monoclinic Sn<sub>2</sub>SeS<sub>3</sub> (Cm, No. 8) was studied in r2SCAN+rVV10 and r2SCAN, where its main Raman peak position equals 310 cm-1, its integrated intensity of the strongest Raman line as a percentage of the total equals 37, its scattering efficiency of the strongest Raman-active phonon equals 3400 ×10⁻⁹ per cm per sr, its total Raman efficiency S<sub>tot</sub> equals 9100 ×10⁻⁹ per cm per sr and its mean optical dielectric constant equals 7.27. orthorhombic Sr<sub>2</sub>MgBiSb (Cmc2<sub>1</sub>, No. 36) was studied in r2SCAN+rVV10 and r2SCAN, where its main Raman peak position equals 91 cm-1, its integrated intensity of the strongest Raman line as a percentage of the total equals 18, its scattering efficiency of the strongest Raman-active phonon equals 900 ×10⁻⁹ per cm per sr, its total Raman efficiency S<sub>tot</sub> equals 4900 ×10⁻⁹ per cm per sr and its mean optical dielectric constant equals 8.99. churchite-type YPO<sub>4</sub>·2H<sub>2</sub>O was studied in r2SCAN+rVV10 and r2SCAN, where its main Raman peak position equals 3342 cm-1, its integrated intensity of the strongest Raman line as a percentage of the total equals 34, its scattering efficiency of the strongest Raman-active phonon equals 110 ×10⁻⁹ per cm per sr, its total Raman efficiency S<sub>tot</sub> equals 320 ×10⁻⁹ per cm per sr and its mean optical dielectric constant equals 2.75. Within r2SCAN, orthorhombic La<sub>4</sub>O<sub>4</sub>S<sub>3</sub> (Amm2, No. 38) is found to have a main Raman peak position of 408 cm-1, an integrated intensity of the strongest Raman line as a percentage of the total of 80, a scattering efficiency of the strongest Raman-active phonon of 8600 ×10⁻⁹ per cm per sr, a total Raman efficiency S<sub>tot</sub> of 11000 ×10⁻⁹ per cm per sr and a mean optical dielectric constant of 5.35. Within r2SCAN, tetragonal AgScCr<sub>2</sub>O<sub>8</sub> (I-4m2, No. 119) is found to have a main Raman peak position of 911 cm-1, an integrated intensity of the strongest Raman line as a percentage of the total of 29, a scattering efficiency of the strongest Raman-active phonon of 3900 ×10⁻⁹ per cm per sr, a total Raman efficiency S<sub>tot</sub> of 14000 ×10⁻⁹ per cm per sr and a mean optical dielectric constant of 5.78. monoclinic Y<sub>4</sub>Al<sub>2</sub>O<sub>9</sub> (P2<sub>1</sub>/c, No. 14) was studied in r2SCAN, where its main Raman peak position equals 380 cm-1, its integrated intensity of the strongest Raman line as a percentage of the total equals 6, its scattering efficiency of the strongest Raman-active phonon equals 9.3 ×10⁻⁹ per cm per sr, its total Raman efficiency S<sub>tot</sub> equals 160 ×10⁻⁹ per cm per sr and its mean optical dielectric constant equals 3.46. Na3Sr(CO3)(PO4) (P21) was studied in r2SCAN, where its main Raman peak position equals 946 cm-1, its integrated intensity of the strongest Raman line as a percentage of the total equals 26, its scattering efficiency of the strongest Raman-active phonon equals 25 ×10⁻⁹ per cm per sr, its total Raman efficiency S<sub>tot</sub> equals 95 ×10⁻⁹ per cm per sr and its mean optical dielectric constant equals 2.42. wurtzite-stannite Li<sub>2</sub>CdGeS<sub>4</sub> was studied in r2SCAN, where its main Raman peak position equals 364 cm-1, its integrated intensity of the strongest Raman line as a percentage of the total equals 24, its scattering efficiency of the strongest Raman-active phonon equals 310 ×10⁻⁹ per cm per sr, its total Raman efficiency S<sub>tot</sub> equals 1300 ×10⁻⁹ per cm per sr and its mean optical dielectric constant equals 4.54.